First-principles data

NbCo (R-3m) by HSE06 → magnetic moment per formula unit 1.73 μB
BeZnSi2As4 (I-4) by r2SCAN → magnetic moment per formula unit 0.00 μB
GdCuMnGe2 (I-4m2) by LDA (remark: another spin order may be lower) → magnetic moment per formula unit 9.93 μB
PuMn2 (R-3m) by r2SCAN → magnetic moment per formula unit 2.49 μB
La3Ga3Al (C2/m) by r2SCAN+rVV10 → magnetic moment per formula unit 0.92 μB
MnCoB2 (Pmc2_1) by PBEsol+SOC → magnetic moment per formula unit 1.92 μB
PtPb2 (Fm-3m) by r2SCAN → magnetic moment per formula unit 0.00 μB
Cu2Te (P-3m1) by r2SCAN+D4 → magnetic moment per formula unit 0.00 μB